First-principles data

When Be2SrAs2 in P-3m1 is calculated with LDA (remark: doubtful), the effective mass of electrons is 0.39 m_e.

When C$_6$H$_4$ClN$_3$O$_4$ in P2$_1$, monoclinic is calculated with r2SCAN+rVV10, the effective mass of electrons is 14.00 m_e.

When Eu$_2$HFCl$_2$ in P$\bar{4}$m2, tetragonal (superlattice with 1/1 periodicity) is calculated with WC, the effective mass of electrons is 0.70 m_e.

When Mn$_6$BaO$_{12}$ in C2/m, monoclinic is calculated with r2SCAN+U, the effective mass of electrons is 8.30 m_e.

When GaScBr$_6$ in Fm$\bar{3}$m, cubic is calculated with HSE, the effective mass of electrons is 0.24 m_e.

When SnZn$_2$Tl$_3$F$_9$ in P$\bar{3}$m1, trigonal is calculated with r²SCAN, the effective mass of electrons is 1.00 m_e.

We ran rev-vdW-DF2 on PbC$_2$O$_4$ in C2/c, monoclinic ((010)-plane biaxial strain: -0.8%) and found that its effective mass of electrons is 2.32 m_e.

When CrCaNaH$_6$ in F$\bar{4}$3m, cubic is calculated with r²SCAN, the effective mass of electrons is 1.90 m_e.